Calculated properties

formula	symmetry	functional	remark	result
orthorhombic NaMo$_{2}$O$_{4}$F$_{5}$	Ama2, no. 40	HSE06+D3	-	total magnetic moment 0.00 μB/formula unit
monoclinic MnFeSi$_{2}$	P2$_{1}$, no. 4	r2SCAN meta-GGA	-	total spin moment 3.14 μB/formula unit
tetragonal CaLaAsTe	P4/mmm, no. 123	DFT (PBEsol)	-	net moment 0.00 μB/formula unit
hexagonal MnAs	-	DFT (PBE)	-	total spin moment per formula unit 2.90 μB
HoNi2Al5	Immm	r2SCAN meta-GGA	4f moments left out	net magnetic moment 0.00 μB per formula unit
Y2FeCoO6	P21/c	r2SCAN meta-GGA	another spin order may be lower	magnetic moment per formula unit 5.0 μB
hexagonal CsBC$_{5}$	P$\bar{6}$m2, no. 187	HSE06 hybrid DFT	-	magnetic moment per formula unit 0.00 μB
Ti2TcH2	I4/mmm	r2SCAN meta-GGA	-	total spin moment per formula unit 0.00 μB
monoclinic Rh$_{4}$Al$_{13}$	C2/m, no. 12	r2SCAN meta-GGA	-	net moment per formula unit 0.00 μB
VNi12AuZn2	I4/mmm	r2SCAN meta-GGA	-	magnetic moment 4.20 μB per formula unit
monoclinic SrAs$_{3}$	C2/m, no. 12	DFT (PBE)	-	magnetic moment per formula unit 0.00 μB
SrTa2V2O11	Cc	r²SCAN+U	-	total spin moment 0.00 μB per formula unit